DFT results

According to r2SCAN+rVV10, C₁₆H₁₁BrO₂ (No. 2) has a density of 1.73 g/cm³.

According to DFT-HSE06, Na₈CaIn₆TiS₁₆ (No. 10) has a density of 3.64 g/cm³.

According to r2SCAN+rVV10, Rb₈Ge₄Sb₄O₃S₁₃I₄ (No. 1) has a density of 3.73 g/cm³, an energy above competing phases of 57 meV/atom and a cohesive energy of 3.51 eV/atom.

According to DFT-r2SCAN, LiCa₂TcN₄ (No. 31) has a density of 3.26 g/cm³.

At the DFT-r2SCAN level, WRuSi (Pnma) shows a density of 12.50 g/cm³, an energy above competing phases of 141 meV/atom, a cohesive energy of 6.61 eV/atom and a states at Fermi level of 0.31 per eV per atom.

At the r2SCAN+rVV10 level, Ba₂Ag (No. 62) shows a density of 4.68 g/cm³.

According to DFT-r2SCAN, BaVSe₄ (No. 2) has a density of 4.40 g/cm³ and a cohesive energy of 4.02 eV/atom.

At the DFT-r2SCAN level, Ti7GaC8 (Fm-3m) shows a density of 5.09 g/cm³, an energy above competing phases of 231 meV/atom, a cohesive energy of 6.66 eV/atom and a states at Fermi level of 0.28 per eV per atom.

According to r2SCAN+rVV10, amorphous Ge12As7S81 (remark: a learned potential made the glass) has a density of 2.436 g/cm³, a Young's modulus of 10.413 GPa, a mean coordination of 2.311, a mean bond length of 2.174 Å and a formation energy of -0.071 eV/atom.

At the DFT-r2SCAN level, ThGe (No. 63) shows a density of 9.70 g/cm³, a cohesive energy of 5.71 eV/atom and a states at Fermi level of 0.395 per eV per atom. In experiments on ThGe (Fm-3m), the density is 9.17 g/cm³ (theoretical).

At the DFT-r2SCAN level, Zr2VSi2 (P4/mbm) shows a density of 5.62 g/cm³, an energy above competing phases of 57 meV/atom, a cohesive energy of 5.90 eV/atom and a states at Fermi level of 0.55 per eV per atom.

At the r2SCAN+rVV10 level, a-Al₀.₇₅Mg₀.₁₉La₀.₀₆O₁.₄₀₅ (remark: a learned potential made the glass) shows a density of 3.39 g/cm³.

According to r2SCAN+rVV10, Au2(O2)F6 (P-1) has a density of 6.44 g/cm³, an energy above competing phases of -4 meV/atom and a cohesive energy of 2.80 eV/atom.

At the DFT-HSE06 level, BaSnO₃ (No. 11) shows a density of 4.765 g/cm³, a mean distance to the nearest neighbour of 2.081 Å, a lattice constant a of 5.858 Å, a lattice constant b of 5.612 Å, a lattice constant c of 6.701 Å and a β of the conventional cell of 105.9 °. Experimentally, BaSnO3 (cubic, Pm-3m) has a density of 7.24 g/cm³ (298 K).

According to DFT-r2SCAN, La₂W₄PbSiGe₂C₂ (No. 107) has a density of 11.13 g/cm³, a mean distance to the nearest neighbour of 2.404 Å, a lattice constant a of 6.047 Å, a lattice constant c of 11.57 Å, a mean distance from Ge to its 5 nearest neighbours of 2.654 Å and a mean distance from Pb to its 5 nearest neighbours of 2.797 Å.

According to r2SCAN+rVV10, Mg3WN4 (Pm) has a density of 5.06 g/cm³, an energy above competing phases of 27 meV/atom and a cohesive energy of 5.21 eV/atom.

At the DFT-r2SCAN level, Nb₄Ge₃ (No. 62) shows a density of 8.34 g/cm³, an energy above competing phases of 56 meV/atom, a cohesive energy of 5.80 eV/atom and a states at Fermi level of 0.62 per eV per atom.

According to r2SCAN+U+rVV10, schafarzikite (FeSb₂O₄) has a density of 5.51 g/cm³ and an energy above competing phases of -8 meV/atom. When FeSb2O4 (P42/mbc) is measured, the density is 5.53 g/cm³ (schafarzikite, single crystal).

At the DFT-r2SCAN level, Ti₂TaW (No. 216) shows a density of 11.32 g/cm³, an energy above competing phases of 49 meV/atom, a cohesive energy of 6.31 eV/atom and a states at Fermi level of 0.97 per eV per atom.

According to r2SCAN+U, FeZrF₆ (No. 2) has a density of 3.49 g/cm³ and an energy above competing phases of 20 meV/atom.

At the DFT-PBEsol level, Y₄BiSbS₄ (No. 123) shows a density of 5.185 g/cm³, a mean distance to the nearest neighbour of 2.835 Å, a lattice constant a of 4.398 Å, a lattice constant c of 13.48 Å and a mean distance from the Y site to its 4 nearest neighbours of 2.631 Å.

At the r2SCAN+U level, Y7HfGeW7O32 (P1) shows a density of 7.36 g/cm³.

According to r2SCAN+rVV10, amorphous In74Mg26 oxide (remark: a learned potential made the glass) has a density of 6.153 g/cm³, a Young's modulus of 110.708 GPa, a mean coordination of the cations of 5.413, a mean bond length of 2.132 Å and a formation energy of -2.011 eV/atom.

At the DFT-r2SCAN level, HoFeC (No. 131) shows a density of 8.27 g/cm³, an energy above competing phases of 23 meV/atom and a states at Fermi level of 0.45 per eV per atom.